Computed values

Task: estimate the r²SCAN result for Sr₃Ag₂Si₄ (strontium silver silicide) (space group C2/m, No. 12).
Answer: nearest-neighbour Si–Si distance 2.31 Å, dNN(Ag–Si) 2.49 Å and dNN(Sr–Si) 3.32 Å

Task: estimate the r²SCAN result for NbPd6Au2 (space group P42/mnm).
Answer: DOS(EF) (with SOC) 0.43 per eV per atom

Q: What does r²SCAN+U shifted to the HSE06 gap give for FeAuO₃ (iron gold oxide) (space group C2/m, No. 12)?
A: The n(0) is 2.52, the electronic dielectric constant is 6.33, the real part of the complex refractive index at 589 nm is 2.75, the birefringence Δn at long wavelengths is 0.473, the Δn(589 nm) is 0.633 and the absorption threshold for vertical transitions at α = 1 μm⁻¹ is 2.41 eV.

Task: estimate the r²SCAN result for NiPd6Sb2 (space group R-3m).
Answer: Ni-projected spin moment magnitude from a calculation with spin-orbit coupling 0.00 μB

Q: What does r²SCAN give for SrPt₃Ge (strontium platinum germanide) (space group P4/nmm, No. 129)?
A: The imaginary part of the interband dielectric function at 0.5 eV is 40, the imaginary part of the interband dielectric function at 0.75 eV is 41, the imaginary part of the interband dielectric function at 1 eV is 37, the imaginary part of the interband dielectric function at 1.25 eV is 30, the imaginary part of the interband dielectric function at 1.5 eV is 32 and the imaginary part of the interband dielectric function at 2 eV is 26.

Q: What does vdW-DF3-opt1 give for Ga₃AlNBi₃ (space group Pmm2, No. 25)?
A: The volume per atom is 25.1 Å3/atom.

Q: What does r²SCAN give for Zr₇Co₂Pt₂ intermetallic (space group Imm2, No. 44)?
A: The 4d-projected electron count per Zr site in the occupied bands is 3.1, the occupied Zr 4d band centre relative to EF is -1.96 eV, the 3d-projected electron count per Co site in the occupied bands is 7.9, the occupied Co 3d band centre relative to EF is -2.00 eV, the 5d-projected electron count per Pt site in the occupied bands is 8.9 and the occupied Pt 5d band centre relative to EF is -4.10 eV.

Task: estimate the r²SCAN result for MgV2O6 (space group C2/m).
Answer: electron density-of-states effective mass 7.3 m_0, effective density of states in the conduction band at 300 K 5e+20 per cm³, gap to the next-higher conduction band 0.00 eV, hole effective mass mh* 4.9 m_0, hole DOS effective mass 4.6 m_0 and valence band effective density of states Nv at 300 K 2.5e+20 per cm³

Task: estimate the GGA-PBEsol result for ZrAsSe (space group Immm, No. 71).
Answer: Debye characteristic temperature from elastic data 387.7 K

Task: estimate the r²SCAN result for Ti3MnGa2C2 (space group P3m1).
Answer: Fermi-level density of states 0.56 per eV per atom

Q: What does r²SCAN+rVV10 give for CoAl(110) on LaScO3(100) (orthorhombic perovskite structure) (remark: this method failed a lab check: a work of adhesion's change between two substrates)?
A: The separation work is 1.48 J m⁻², the interfacial work of adhesion (bounded above by 2γ of the metal) is 1.48 J m⁻² and the Young's contact angle is 117 degrees.

Q: What does HSE give for C₁₆H₂₀O₂P₂ (space group P2₁/c, No. 14)?
A: The calculated energy band gap is 3.40 eV.

Task: estimate the r²SCAN shifted to the HSE06 gap result for Cs₂KCo(CN)₆ (space group P2₁/c, No. 14).
Answer: absorption threshold for vertical transitions at α = 1 μm⁻¹ 6.98 eV, calculated optical absorption onset relative to Eg 0.06 eV, absorption threshold for vertical transitions at α = 10 μm⁻¹ 7.78 eV, absorption coefficient at 589 nm from direct transitions 0.00 per μm and photovoltaic efficiency limit of a 0.5 μm film from direct optical transitions 0.0 %

Q: What does PET-OMat-S (machine-learned potential) give for HfZr₆In intermetallic (space group Amm2, No. 38)?
A: The Voigt–Reuss–Hill shear modulus is 34.70 GPa, the Young's modulus E in the Hill approximation is 91.62 GPa, the Γ-point frequency of the computational cell's topmost phonon branch is 170.2 cm⁻¹, the energy relative to the ordered P4/mmm structure is 5.721 meV atom⁻¹, the νH is 0.320 and the polycrystalline longitudinal elastic wave velocity vl is 4.149 km s⁻¹.

Task: estimate the r²SCAN+rVV10 result for C₆H₉KO₈ (space group P2₁, No. 4).
Answer: modulus of rigidity 10.4 GPa, modulus of elasticity in tension 28.2 GPa, lateral contraction ratio ν 0.35, crystallographic density Dx 1.96 g cm⁻³, hydrostatic bulk modulus 30.6 GPa and A^U 3.8

Task: estimate the r²SCAN result for AgCoSe₄ (silver cobalt selenide) (space group P2/m, No. 10).
Answer: imaginary part of the interband dielectric function at 0.5 eV 3.7, imaginary part of the interband dielectric function at 0.75 eV 15, imaginary part of the interband dielectric function at 1 eV 24, imaginary part of the interband dielectric function at 1.25 eV 25, imaginary part of the interband dielectric function at 1.5 eV 29 and imaginary part of the interband dielectric function at 2 eV 14

Q: What does r²SCAN give for the wurtzite BeTe (101̄0) surface?
A: The γ_surf is 0.40 J m⁻².

Q: What does r²SCAN+rVV10 give for Sr₂Sn₂Bi intermetallic (space group Cmmm, No. 65)?
A: The Fermi-level DOS projected onto Sr 4d orbitals (per eV per Sr atom) is 0.24, the Fermi-level DOS projected onto Sn 5s orbitals (per eV per Sn atom) is 0.040, the Fermi-level DOS projected onto Sn 5p orbitals (per eV per Sn atom) is 0.28, the Fermi-level DOS projected onto Bi 6s orbitals (per eV per Bi atom) is 0.025 and the Fermi-level DOS projected onto Bi 6p orbitals (per eV per Bi atom) is 0.26.

Task: estimate the r²SCAN result for Cs₂CaTa₂O₇ (cesium calcium tantalum oxide) (space group I4/mmm, No. 139).
Answer: calculated min. direct gap (incl. SOC) 3.14 eV

Task: estimate the r²SCAN+rVV10 result for CsHgPuS3 (space group Cmcm).
Answer: valence band effective density of states Nv at 300 K 9e+19 per cm³, E(VB) − E(VB−1) in the spin channel of the valence-band maximum 0.00 eV and energy separation between the spin-up and spin-down valence-band maxima 1.64 eV

Task: estimate the r²SCAN result for the CaZrGeO₅ (110) surface (space group P1̄, No. 2) (terminated by 2 O over O).
Answer: calculated surface bandgap Eg 3.95 eV

Q: What does r²SCAN give for a (112̄) slab of Ti₄TaIr intermetallic (space group C2/m, No. 12)?
A: The electron work function is 4.40 eV.

Task: estimate the r²SCAN result for Sc₃Hf₃NbN₈ (scandium hafnium niobium nitride) (space group R3̄m, No. 166).
Answer: unscreened plasma frequency 4.68 eV, root-mean-square Fermi velocity 8.05 ×10⁵ m/s, product of resistivity and mean free path 18.2 ×10⁻¹⁶ Ω m², minimum plasma frequency 4.66 eV, maximum plasma energy ħω_p 4.72 eV and best-axis ρλ 17.7 ×10⁻¹⁶ Ω m²

Q: What does SCAN give for FeB (iron boride) (space group P6̄m2, No. 187) (+2.25% biaxial strain in the (11-20) plane)?
A: The calculated energy band gap is 0.00 eV.
Experiment gives unstrained FeB (Pnma) a band gap of 0 eV (a metal, no gap).

Task: estimate the r²SCAN result for BaNb(PO₄)₂ (space group C2/m, No. 12).
Answer: E_f -2.80 eV per atom

Q: What does r²SCAN give for BaRu4P12 (space group Im-3)?
A: The imaginary part of the interband dielectric function at 3 eV is 14 and the imaginary part of the interband dielectric function at 5 eV is 17.

Q: What does r²SCAN+rVV10 give for a film of tetragonal AlGaAs₂ (001) [zincblende (100)] on chalcopyrite MgGeP₂ (001)?
A: The shortest interatomic distance across the interface is 2.38 Å.

Q: What does r²SCAN shifted to the HSE06 gap give for TaO(AsO₄) (space group Pnma, No. 62)?
A: The index of refraction along a at a wavelength of 589 nm is 1.81, the real part of the refractive index for E ∥ b at 589 nm is 1.89 and the index of refraction for c-polarized light (589 nm) is 1.84.

Task: estimate the GGA-PBEsol result for Zr₇As₄ (zirconium arsenide) (space group C2/m, No. 12).
Answer: superconducting gap Δ 0.095 meV, London penetration length 110 nm, ξ 320 nm, Sommerfeld constant γ including the electron-phonon factor (1 + λ) 27 mJ/(K² mol of formula units), density of states at the Fermi level for both spins 0.73 per eV per atom and plasma frequency ωp 2.1 eV

Task: estimate the r²SCAN result for CaSc2Pd4Zn (space group R-3m).
Answer: incompressibility 66 GPa

Q: What does r²SCAN give for Fe₄Al₃Si (iron aluminum silicide) (space group P4/mmm, No. 123)?
A: The bare conduction-electron plasma energy Ep is 2.87 eV, the smallest eigenvalue of the unscreened plasma frequency tensor is 1.80 eV, the lowest bulk plasmon energy is 20.24 eV, the solar absorptance of an opaque sample is 47 %, the visible light transmittance of a 10 nm film is 29 % and the width of the energy range where the principal components of Re ε differ in sign is 0.00 eV.

Task: estimate the r²SCAN+rVV10 result for the (0001) surface of LiSr4In3 (space group R-3m).
Answer: electron work function 2.55 eV